Computed values

Ba3Zn2O5 (Immm) was studied in r²SCAN+rVV10, where its cell volume V equals 332.2 Å³, its number of formula units Z equals 2 and its volume per atom equals 16.61 Å³.
tetragonal WRuCu$_{2}$ (I4/mmm) was studied in PBEsol, where its cell volume V (8 atoms) equals 104.0 Å³.